Q: What does r²SCAN give for tetragonal ordered Mg0.5Hg0.5Se (I-42d) (-2% strain applied along the [001] axis)?
A: The computed lowest direct bandgap is 1.175 eV.

Q: What does PBEsol give for trigonal Li6NI3 (P-3m1)?
A: The computed lowest direct bandgap is 2.211 eV.

Task: estimate the HISS result for the (110) surface of NaPbIrH6 (F-43m) (7.8 Å film).
Answer: computed lowest direct bandgap 3.055 eV

Q: What does HSE06 give for Al5As3Sb2 (Imm2)?
A: The computed lowest direct bandgap is 1.337 eV.

Task: estimate the LDA result for cubic PdTl2Br6 (Fm-3m).
Answer: computed lowest direct bandgap 0.271 eV

Task: estimate the PBEsol result for Ga4C3 (R-3m) (on the lattice of Al4C3).
Answer: computed lowest direct bandgap 1.499 eV

Task: estimate the HSE06 result for the (110) surface of CsHO (Pnma) (9.2 Å film).
Answer: computed lowest direct bandgap 4.104 eV

Q: What does HSE06 give for trigonal Mg2Zn2SSe3 (P3m1) (uniaxially strained by +2% along [11-20], zero transverse strain)?
A: The computed lowest direct bandgap is 2.587 eV.